PET-OMat-S (machine-learned potential) predicts that orthorhombic ordered Ba0.5Ca0.5Mo2O4 [Amm2] (+3.6% uniaxial strain along [001]) (remark: doubtful: it relaxed to a cell whose proportions differ from the given one's by over 8%) has a lowest q = 0 optical phonon frequency ν_opt (minus sign if imaginary) of 63.84 1/cm.
r²SCAN gives the (101) surface of HfZrC [Imma] a surface energy σ of 2.37 J/m^2.
r2SCAN+rVV10 with HSE06 band edges predicts that a cubic LaSb(100) contact on hexagonal CdS(10-10) (remark: this method failed a lab check: a barrier's change between two metals on one substrate) has an n-SBH of 0.24 eV and a p-SBH of 1.95 eV.
r²SCAN predicts that MnFeGa [I4mm] has an electronic DOS in a window of about ±0.2 eV centered on the Fermi energy of 0.884 states/eV per atom, a mean carrier speed at the Fermi energy of 2.736 10⁵ m/s, a near-EF spin polarization of -61.75 % and a maximum spin magnetic moment on a single atom of 3.533 μ_B.
r²SCAN predicts that monoclinic CuAs3O8 [C2/m] has an energy above hull (E_hull) of 100 meV atom⁻¹, a cohesion energy of 4.01 eV/atom and a theoretical density of 4.37 g/cm³.
r2SCAN+rVV10 predicts that amorphous Zr58La42 oxide (remark: a learned potential made the glass) has an electronic dielectric constant of 4.46 and an ε_static of 25.0.
r²SCAN gives tetragonal YNi4As2 [P4_2/mnm] an average net Bader charge per Y atom of 1.72 e, an average net Bader charge per Ni atom of -0.05 e and an average net Bader charge per As atom of -0.75 e.
LDA predicts that MgCaZn3O5 [Imm2] has a formation energy from the elements of -2.17 eV/atom.
r2SCAN+rVV10 predicts that monoclinic C5H6O4S3 [C2/c] has a bulk-to-shear modulus ratio of 1.99, a longitudinal acoustic velocity of 3.97 km/s, a transverse sound velocity of 2.18 km/s, an average sound speed v_avg of 2.43 km/s, a TD of 323 K and a minimum lattice thermal conductivity κ_min of 0.92 W m⁻¹ K⁻¹.
r²SCAN predicts that Ca2In [Pnma] has a density of states at the Fermi energy of 0.65 per eV per atom.
r²SCAN predicts that monoclinic NaP4N7 [C2/c] (at 300 K) has a lattice thermal conductivity along the a axis within a single 100 nm grain of 6.5 W m⁻¹ K⁻¹, a single-grain lattice thermal conductivity κl (b axis, 100 nm grain) of 8.8 W m⁻¹ K⁻¹ and a phonon thermal conductivity in the c direction inside one 100 nm grain of 16 W m⁻¹ K⁻¹.
r²SCAN gives Sr2DySbO6 [P21/c] an electron effective mass mn* (density of states) of 0.42 m0, a CB effective density of states at 300 K of 6.9e+18 cm^-3 and an energy separation between the two lowest conduction bands of 0.18 eV.